Task: estimate the r2SCAN+D4 result for As2Si3Zn (space group No. 119).
Answer: ΔEf -0.14 eV atom⁻¹

Q: What does hybrid DFT (HSE06) give for KPt2S3 (space group No. 166)?
A: The computed minimum direct band gap is 2.08 eV.

Task: estimate the LAK result for CdPb (space group No. 123).
Answer: average DOS within approximately ±0.4 eV of the Fermi level 0.386 states/eV per atom

Task: estimate the hybrid DFT (HSE06) result for B2F2O7P2 (space group No. 18).
Answer: computed Eg 7.99 eV